Simulation summary

We ran G₀W₀@r2SCAN on CaHgSn in No. 186 and found that its G0W0/r2SCAN relative band narrowing at EF is -8 %, its r2SCAN+G0W0 occupied QP bandwidth is 8.91 eV and its Z(EF) from r2SCAN-based G0W0 is 0.74.
When Nb3S4 in No. 176 is calculated with G₀W₀@r2SCAN, the G0W0/r2SCAN relative band narrowing at EF is -2 %, the r2SCAN+G0W0 occupied QP bandwidth is 7.66 eV and the Z(EF) from r2SCAN-based G0W0 is 0.67.